r2SCAN+rVV10 predicts that Sr₂Ag₂USe₅ in C2/m has a hull distance of 8 meV/atom, an atomisation energy per atom of 4.43 eV atom⁻¹, a theoretical density of 6.48 g/cm3 and a formation energy E$_f$ calculated with spin–orbit coupling (SOC) of -1.452 eV atom⁻¹. r2SCAN+rVV10 predicts that orthorhombic BaCaGa$_3$ in #63 has a V/N of 28 A^3/atom. r2SCAN gives tetragonal AgZn in #141 an elastic constant C$_{11}$ of 119 GPa, an elastic constant C$_{12}$ of 115 GPa, an elastic constant C$_{13}$ of 84.6 GPa, an elastic constant C$_{33}$ of 142 GPa, an elastic constant C$_{44}$ of 46.0 GPa and an elastic constant C$_{66}$ of 70.9 GPa. r2SCAN gives rhombohedral LaAlB$_2$O$_6$ in #148 an orientationally averaged effective hole mass (harmonic average) of 2.495 m0. PBEsol gives tetragonal SrYF$_5$ in #123 (lattice fixed to that of SrLaF$_5$) (remark: doubtful) an orientationally averaged effective hole mass (harmonic average) of 3.251 m0. r2SCAN predicts that melilite-type Ba$_2$MgGe$_2$O$_7$ (100) (outermost layer O, subsurface Ba, from the bulk band edges) has a surface electron affinity of 2.6 eV. r2SCAN+rVV10 gives Rb3PaU2Se6 in C2/m a V/N of 31 A^3/atom. r2SCAN+rVV10 predicts that glassy Zn$_{0.56}$Sn$_{0.44}$O$_{1.44}$ (remark: a learned potential made the glass; this method failed its lab check; its conductivities tend to be low) has an Allen–Feldman thermal conductivity κ$_{AF}$ at room temperature of 0.792 W/(m K) and a thermal diffusivity at room temperature of 0.304 mm²/s. HSE06+SOC gives hole carriers in monoclinic Ba$_2$Mg$_3$F$_{10}$ in #12 (remark: The holes are so heavy that they may hop rather than move in bands, which the calculation assumes) a largest ratio of power factor to scattering time at room temperature of 2.7 ×10¹⁰ W/(m K² s) and a largest ratio of power factor to scattering time at 600 K of 3.0 ×10¹⁰ W/(m K² s). r2SCAN gives tetragonal Al$_4$Bi$_3$Sb in #107 (remark: doubtful: it relaxed to a cell whose proportions differ from the given one's by over 8%) a V/N of 30 A^3/atom. r2SCAN with spin-orbit coupling in second variation predicts that tetragonal HfMnCoAl in #129 has a μ$_{orb}$ of the most magnetic atom (r2SCAN) of -0.020 Bohr magnetons. r2SCAN predicts that hexagonal HfNbCAs in #187 has a dip position in the reflection spectrum of 440 nm and a R at the reflectance dip of 41 %. r2SCAN predicts that tetragonal Ba$_2$PdZn$_3$Ge$_4$ in #115 has a dip position in the reflection spectrum of 660 nm and a R at the reflectance dip of 45 %. rev-vdW-DF2 gives rhombohedral Pm$_4$C$_2$O in #166 (remark: 4f moments left out) a net magnetic moment μ of 0.0 μ_B/atom. r2SCAN+rVV10+SOC predicts that RhCu2Al2 in Cm has a near-Fermi-level density of states (DOS, window half-width ≈ 0.2 eV) of 0.305 states/eV per atom. r2SCAN predicts that cubic ErPt$_2$ (311) in #227 has a WF of 4.0 eV. r2SCAN predicts that zircon-type cerium(IV) silicate (temperature: 600 K) has a third-order force as a percentage of the second-order force for classical thermal displacements of 20, a percentage of the inverse lifetime of heat-carrying phonons due to four-phonon collisions of 10 and a Wigner coherence term as a percentage of total κ$_L$ of 9. r2SCAN gives Y3MgZn in Cmcm a bulk modulus K of 49 GPa. r2SCAN gives Y3Mg3PdCuAl in P-6 a worst-axis ρ$_{0λ}$ of 25.1 ×10⁻¹⁶ Ω m². r2SCAN gives tetragonal HfTi$_4$N$_5$ (310) in #87 a surface energy γ of 1.5 J m-2. r2SCAN gives NaCdF3 in R3c a m* of holes parallel to the (001) plane of 2.7 m0 and a hole mass parallel to the c-axis of 2.0 m0. r2SCAN+rVV10 gives hexagonal Y$_6$WBi$_2$ in #189 a density of states at the Fermi energy including spin-orbit interaction of 0.48 per eV per atom. r2SCAN+rVV10 predicts that Mo$_3$Ga(100) [Pm$\bar{3}$n] deposited on Ti$_2$Se(100) [Pnnm] has a work of separation per unit area of 3.40 J m-2, a shortest nearest-neighbor distance across the interface of 2.38 Å and a contact potential across the interface of 0.12 eV. r2SCAN predicts that orthorhombic Zn$_4$SSe$_3$ in #47 has a lowest optical-branch frequency at the BZ center (negative for an imaginary mode) of -84.90 cm^-1.